First-principles data

Q: What does the Bethe-Salpeter equation (on r2SCAN's bands) give for orthorhombic CdMg2S3 (Fdd2)?
A: The Bethe-Salpeter binding energy Eb of the first singlet exciton is 0.212 eV, the energy of the lowest singlet exciton relative to the lowest triplet is 25.7 meV, the energy spacing from the lowest singlet exciton (S1) to the first nondark one is 0.000 meV and the splitting between the lowest singlet and the lowest bright exciton is 0.000 meV.

Task: estimate the the Bethe-Salpeter equation (on r2SCAN's bands) result for Y8CoAl7W8O48 (P1).
Answer: Bethe-Salpeter binding energy Eb of the first singlet exciton 1.908 eV and energy of the lowest singlet exciton relative to the lowest triplet 611.2 meV